Computed values

Mn3Fe4Co (space group P4/nmm) by r2SCAN (remark: the magnetic order is undecided) → net magnetic moment 0.00 μB/formula unit
Zn2GeO4 (space group Pmn21) by r2SCAN → magnetic moment 0.00 μB per formula unit
In3Se4S (space group Cm) by r2SCAN+rVV10 → total magnetic moment per formula unit 0.00 μB
LaCo2 (space group I41/amd) by r2SCAN → net moment per formula unit 2.33 μB
Na2ZnBr4 (space group Pnma) by r2SCANh → magnetic moment per formula unit 0.00 μB
Dy3SiS2 (space group Immm) by r2SCAN (remark: 4f moments left out) → magnetic moment 0.00 μB/formula unit
NaLi3Mn2Br4Cl4 (space group Pm) by r2SCANh (remark: another spin order may be lower) → magnetic moment 10.00 μB per formula unit
Zr6Zn6N (space group Fd-3m) by r2SCAN → total spin moment per formula unit 1.12 μB
Mg4In2O6(O2) (space group Cm) by r2SCAN → net magnetic moment 0.00 μB/formula unit
Sc6IrZn3 (space group P21/m) by r2SCAN → total spin moment 0.63 μB per formula unit
MnIrRhSn (space group Pmmm) by WC (remark: not the ground state) → total magnetic moment 4.25 μB per formula unit
In2MnHfTiS6 (space group C2) by HSE12s (remark: another spin order may be lower) → net magnetic moment per f.u. 5.00 μ_B
WF3 (space group Pnma) by r2SCAN+U+rVV10 → total magnetic moment 0.00 μB/formula unit
PVO4 (space group Cmmm) by LDA (remark: not the ground state) → magnetic moment 1.28 μB per formula unit
SrCu2O2 (space group I41/amd) by HSE06 → total magnetic moment 0.00 μB per formula unit
CrPt5 (space group Cmmm) by r2SCAN (remark: other calculations of this phase find no net moment) → net magnetic moment per f.u. 3.13 μ_B